{"compound": "Mn3Ir", "space_group": "Pm-3m", "method": "DFT (LDA)", "remark": "doubtful", "total magnetic moment [μB per formula unit]": 0.00}
{"compound": "BiCsNa2", "space_group": "P6_3/mmc", "method": "r2SCAN+rVV10", "total magnetic moment [μB per formula unit]": 0.00}
{"compound": "Au3In3LaTl", "space_group": "Pmm2", "method": "DFT-r2SCAN", "total magnetic moment [μB per formula unit]": 0.00}
{"compound": "As2O6Sr", "space_group": "P6_3/mcm", "method": "r2SCAN+rVV10", "total magnetic moment [μB per formula unit]": 0.00}